DFT results

Q: What does r²SCAN+rVV10 give for tetragonal ZrO<sub>2</sub>(001) grown on fcc Cu(100) (remark: this method missed its lab check)?
A: The film's static dielectric constant along the surface normal is 17.4.

Task: estimate the r²SCAN+rVV10 result for trigonal Mg(OH)<sub>2</sub>(0001) grown on rutile IrO<sub>2</sub>(101) (remark: this method missed its lab check).
Answer: film's static dielectric constant along the surface normal 4.20